Compound & Symmetry & Case & Functional & Remark & Result \\
\hline
trigonal SiO$_{2}$(10$\bar{1}$0) grown on α-Cr$_{2}$O$_{3}$(01$\bar{1}$2) & - & - & r²SCAN+rVV10 & - & d$_{min}$ (film–substrate) 1.66 Å \\
trigonal Fr$_{3}$IBr$_{2}$ & P$\bar{3}$m1, #164 & - & r²SCAN shifted to the HSE06 gap + spin-orbit coupling & - & static refractive index n(0) 1.69; high-frequency dielectric constant 2.84; refractive index n (λ = 589 nm) 1.72; long-wavelength birefringence 0.003; double refraction for 589 nm light 0.004; reciprocal dispersive power 30 \\
rhombohedral ScPd$_{2}$Zn$_{9}$ & R$\bar{3}$m, #166 & - & r²SCAN & - & Sc 3d orbital occupancy per atom 2.2; normalized first moment of the occupied Sc 3d projected density of states about E$_{F}$ -2.02 eV; Pd 4d orbital occupancy per atom 9.5; normalized first moment of the occupied Pd 4d projected density of states about E$_{F}$ -2.82 eV; Zn 3d orbital occupancy per atom 10; normalized first moment of the occupied Zn 3d projected density of states about E$_{F}$ -7.86 eV \\
rhombohedral In$_{4}$Se$_{3}$S & R3m, #160 & external pressure of 1.5 GPa & r²SCAN+D3(BJ) & - & softest optical mode frequency at q = 0 (negative if unstable) 24.54 cm^-1 \\
Ba2Ca2BiAsO & I4mm & - & r²SCAN + spin-orbit coupling & The undoped crystal's own electrons and holes change the coefficient by 10 μV/K or more up to 10¹⁹ per cm³ at 600 K and up to 10¹⁹ at 900 K, and the second set's often at heavier doping and lower temperature too. Those values hang on the gap, and on giving electrons and holes the same relaxation time. r2SCAN usually makes a gap too narrow. HSE06 gives these bands a gap of 0.39 eV & thermopower of the undoped material at 300 K assuming DOS-proportional scattering -144 uV/K; thermopower of the undoped material at 600 K assuming DOS-proportional scattering -90 uV/K; thermopower of the undoped material at 900 K assuming DOS-proportional scattering -58 uV/K \\
cubic Ti$_{3}$FeN & Pm$\bar{3}$m, #221 & - & r²SCAN & - & maximum local magnetic moment 2.91 μ_B; magnetization 0.36 T; unsigned degree of spin polarisation at E$_{F}$ 16 %; magnetic energy difference ΔE = E$_{other}$ − E$_{FM}$ (lowest-energy other order) 4 meV per magnetic atom \\
YMgIr & P-62m & - & r²SCAN & - & energy width ΔE of the hyperbolic window 0.00 eV; absorptive part ε$_{2}$ of the interband dielectric function averaged from 800 to 2500 nm 38 \\
triclinic Fe$_{5}$O$_{8}$ & P$\bar{1}$, #2 & - & r²SCAN+U & - & magnetization M 0.31 μB/atom \\
icosahedral boron arsenide (B$_{6}$As) & - & holes & r²SCAN + spin-orbit coupling & - & S at carrier concentration 1e+18 cm⁻³ and T = 600 K 751 uV/K; S at carrier concentration 1e+19 cm⁻³ and T = 600 K 553 uV/K; S at carrier concentration 1e+20 cm⁻³ and T = 600 K 359 uV/K; S at carrier concentration 1e+21 cm⁻³ and T = 600 K 186 uV/K \\
orthorhombic Cs$_{2}$LiNbO$_{4}$ & Cmc2$_{1}$, #36 & - & r²SCAN & - & STH level depth 1.43 eV; hole self-trapping energy 0.58 eV \\
hexagonal Na3P & P63/mmc & - & r²SCAN + spin-orbit coupling & The undoped crystal's own electrons and holes change the coefficient by 10 μV/K or more up to 10¹⁸ per cm³ at 900 K, and the second set's often at heavier doping and lower temperature too. Those values hang on the gap, and on giving electrons and holes the same relaxation time. r2SCAN usually makes a gap too narrow. HSE06 gives these bands a gap of 1.08 eV & undoped electrical conductivity over relaxation time along the a axis at 600 K 0.00071 ×10¹⁸ per Ω m s; undoped electrical conductivity over relaxation time along the a axis at 900 K 0.030 ×10¹⁸ per Ω m s; intrinsic c-axis conductivity normalised by the relaxation time τ at 600 K 0.00075 ×10¹⁸ per Ω m s; intrinsic c-axis conductivity normalised by the relaxation time τ at 900 K 0.032 ×10¹⁸ per Ω m s \\
non-crystalline Zn$_{0.48}$Al$_{0.38}$Sn$_{0.14}$O$_{x}$ & - & - & r²SCAN & a learned potential made the glass & static relative permittivity 12.070 \\